AgCd2GaSe2S2 (Cm) (temperature: 600, carriers: electrons, doping: 19) was studied in r2SCAN, where its second-best-axis μ_n at 600 K computed with AMSET equals 82 cm² V⁻¹ s⁻¹, its POP share of the total electron scattering rate at 600 K (pure crystal) equals 95 %, its polar optical phonon scattering rate of electrons in the pure crystal at 600 K equals 99.0 per ps, its electron mobility at n = 10¹⁹ cm⁻³ and 600 K (AMSET) equals 67 cm² V⁻¹ s⁻¹, its electrical conductivity σ calculated with AMSET for 10¹⁹ cm⁻³ electron doping at 600 K equals 108 S/cm and its AMSET-calculated best-axis power factor (PF) at 600 K, maximized over electron concentration equals 4.7 μW/(cm K²).